{"compound": "rhombohedral CInSc2", "space_group": "R-3m", "method": "r2SCAN", "volume of the unit cell (hexagonal axes) [Å³]": 222.4, "number of formula units Z": 3}
{"compound": "orthorhombic LiNi2O4Sc", "space_group": "Cmmm", "method": "r2SCAN+U+rVV10", "volume of the unit cell [Å³]": 150.1, "number of atoms in the cell": 16}
{"compound": "tetragonal Pd8Re", "space_group": "I4/mmm", "method": "vdW-DF2", "volume of the unit cell (Z = 2) [Å³]": 300.5}
{"compound": "V2W", "space_group": "I4/mmm", "method": "PET-OMat-S (machine-learned potential)", "volume of the unit cell [Å³]": 85.79, "number of formula units Z": 2}